Formula & Space group & Method & Remark & Result \\
\hline
Sr$_{2}$W$_{2}$N$_{5}$ & C2/m, monoclinic & r2SCAN & - & unit cell volume 281.5 Å³; number of formula units Z 2 \\
Fe$_{2}$Se$_{3}$ & C2/m, monoclinic & r2SCAN & - & unit cell volume (Z = 4) 522.8 Å³ \\
VCu3 & P4/mmm & PBEsol & - & unit cell volume (Z = 1) 46.79 Å³ \\
InNaO & P4/mmm & SevenNet-l3i5 (machine-learned potential) & - & unit cell volume (3 atoms) 49.55 Å³ \\
Sc6Hf7Ti3AsTe31 & P3m1 & r2SCAN & - & unit cell volume (48 atoms) 1482 Å³; volume per atom 30.87 Å³ \\
BaSrBiCl & P4/mmm, tetragonal & PET-OMat-S (machine-learned potential) & - & unit cell volume 156.7 Å³; number of formula units Z 1 \\
ScAlGaN$_{3}$ & C2/c, monoclinic & r2SCAN & - & unit cell volume 234.0 Å³; number of formula units Z 4 \\
full-Heusler LiRhGa$_{2}$ & - & PBEsol & - & unit cell volume 214.9 Å³; number of atoms in the cell 16; volume per atom 13.43 Å³ \\
YHg & Pm-3m & PBE & - & unit cell volume (2 atoms) 51.82 Å³ \\
Hf3TiSn4O12 & Pm & r2SCAN & - & unit cell volume (20 atoms) 279.0 Å³; volume per atom 13.95 Å³ \\
alpha-AlF$_{3}$ & - & PBE & - & unit cell volume (hexagonal axes, 24 atoms) 283.0 Å³ \\
Na$_{2}$H$_{6}$PtO$_{6}$ & P$\bar{3}$, trigonal & HSE06+D3 & - & unit cell volume (15 atoms) 131.4 Å³ \\
Ni$_{4}$Cu$_{3}$Zn & I4/mmm, tetragonal & MACE-MPA-0 (machine-learned potential) & - & unit cell volume (16 atoms) 185.7 Å³ \\
NbCoCu$_{4}$ & F$\bar{4}$3m, cubic & MS1 & doubtful: a missing or small moment may come from starting with too little spin, or none & unit cell volume 290.2 Å³; number of formula units Z 4; volume per atom 12.09 Å³ \\
Li4MnOF4 & I4/mmm & r2SCAN & - & unit cell volume (Z = 2) 178.8 Å³ \\
TaWMo$_{3}$P$_{5}$ & P3m1, trigonal & PET-OMAD-S (machine-learned potential) & - & unit cell volume (10 atoms) 143.7 Å³ \\
ZrTiPd$_{2}$Si$_{2}$ & R3m, rhombohedral & r2SCAN & - & unit cell volume (hexagonal axes) 318.6 Å³; number of formula units Z 3 \\
Mg$_{2}$NH & R$\bar{3}$m, rhombohedral & r2SCAN & - & unit cell volume (hexagonal axes, 12 atoms) 132.4 Å³ \\
Al$_{5}$P$_{3}$AsSb & R3m, rhombohedral & GFN1-xTB (tight binding) & - & unit cell volume (hexagonal axes) 663.4 Å³; number of formula units Z 3 \\
wurtzite GaSb & P6$_{3}$mc, hexagonal & r2SCAN & - & unit cell volume 115.4 Å³; number of formula units Z 2 \\
In$_{5}$GaP$_{6}$ & C2/m, monoclinic & PET-MAD-S 1.6 (machine-learned potential) & - & unit cell volume 496.9 Å³; number of atoms in the cell 24; volume per atom 20.71 Å³ \\
Fe$_{2}$SiSn$_{2}$ & Cmce, orthorhombic & PBE & - & unit cell volume (Z = 8) 650.8 Å³ \\
Sc$_{3}$Hf$_{3}$Hg$_{2}$PbB$_{8}$N & P3m1, trigonal & r2SCAN & - & unit cell volume (Z = 1) 236.0 Å³ \\
LaFe4Sb12 & Im-3 & PBE0 & - & unit cell volume (34 atoms) 788.1 Å³ \\